First-principles data

Ba2CdTe3 (space group Pnma)
functional: r2SCAN+rVV10 and r2SCAN
hole Frohlich coupling: 1.76
hole polaron binding: 31 meV
hole polaron mass: 0.86 m_e
mean longitudinal polar phonon: 17 meV